HSEsol predicts that Mg₂Zn₂Se₃Te [Cm] has a volume of the conventional unit cell of 408.5 Å³ and a number of formula units Z of 2.

N12 gives Ba₂ZrGeO₆ [I4/mmm] a volume of the conventional unit cell (Z = 2) of 259.0 Å³.

r²SCAN+D3(BJ) gives C₅H₄N₂O₃Te₂ [P1̄] a cell volume V of 438.8 Å³ and a number of formula units Z of 2.

DFT-r2SCAN predicts that IrNiGe2Si2 [R-3m] has a cell volume (hexagonal axes) of 274.2 Å³, a number of atoms in the cell of 18 and a volume per atom of 15.23 Å³.

r²SCAN+rVV10 predicts that potassium lutetium sulfide (KLuS₂) [R3̄m] has a unit cell volume (hexagonal axes, 12 atoms) of 291.6 Å³.

PET-MAD-S 1.6 (machine-learned potential) gives scandium sulfide (Sc₂S) [P4/nmm] a unit cell volume of 122.9 Å³ and a number of formula units Z of 2.

DFT-HSE06 predicts that Sc₃Cu₂Zn₃ intermetallic [P6̄2m] has a unit cell volume of 141.5 Å³, a number of formula units Z of 1 and a volume per atom of 17.68 Å³.

DFT-PBE predicts that cerium magnesium bismuth antimonide (CeMgBiSb) [P4/nmm] has a volume of the unit cell (Z = 2) of 226.9 Å³.